Simulation summary

Ca3Rh4Sn13 intermetallic (Pm-3n, no. 223) by r2SCAN meta-GGA → convex hull distance ΔE_hull 0.0 meV/atom, energy of cohesion 4.01 eV/atom, N(EF) 0.48 per eV per atom, Sommerfeld constant without mass enhancement 22.4 mJ/(mol K²), mass per unit volume 7.44 g/cc, E_form (SOC) -0.492 eV/atom
La2RhAu3Zn4 intermetallic (P-4m2, no. 115) by r2SCAN meta-GGA → convex hull distance ΔE_hull 50 meV/atom, energy of cohesion 3.55 eV/atom, N(EF) 0.53 per eV per atom, Sommerfeld constant without mass enhancement 12.4 mJ/(mol K²), mass per unit volume 10.24 g/cc, E_form (SOC) -0.622 eV/atom
barium platinum indium germanide (Ba2Pt4InGe3) (P-4m2, no. 115) by r2SCAN meta-GGA → convex hull distance ΔE_hull 67 meV/atom, energy of cohesion 4.87 eV/atom, N(EF) 0.58 per eV per atom, Sommerfeld constant without mass enhancement 13.7 mJ/(mol K²), mass per unit volume 10.66 g/cc, E_form (SOC) -0.762 eV/atom
ZrTiNi intermetallic (Pnma, no. 62) by r2SCAN meta-GGA → convex hull distance ΔE_hull 0.0 meV/atom, energy of cohesion 5.32 eV/atom, N(EF) 0.82 per eV per atom, Sommerfeld constant without mass enhancement 5.79 mJ/(mol K²), mass per unit volume 6.50 g/cc
ZnGaAl6 intermetallic (P4/mmm, no. 123) by r2SCAN meta-GGA → convex hull distance ΔE_hull 47 meV/atom, energy of cohesion 3.19 eV/atom, N(EF) 0.32 per eV per atom, Sommerfeld constant without mass enhancement 5.92 mJ/(mol K²), mass per unit volume 3.89 g/cc
EuIn2Sn intermetallic (P4/mmm, no. 123) by r2SCAN meta-GGA → convex hull distance ΔE_hull 0.0 meV/atom, energy of cohesion 3.06 eV/atom, N(EF) 0.58 per eV per atom, Sommerfeld constant without mass enhancement 5.44 mJ/(mol K²), mass per unit volume 7.89 g/cc, E_form (SOC) -0.510 eV/atom
titanium palladium silicide (TiPdSi) (Pnma, no. 62) by PBEsol+DMFT → electronic heat capacity coefficient 1.005 mJ/(mol K²)
Ba3In8Ga3 intermetallic (C2/m, no. 12) by r2SCAN meta-GGA → convex hull distance ΔE_hull 86 meV/atom, energy of cohesion 2.86 eV/atom, N(EF) 0.43 per eV per atom, Sommerfeld constant without mass enhancement 14.0 mJ/(mol K²), mass per unit volume 6.46 g/cc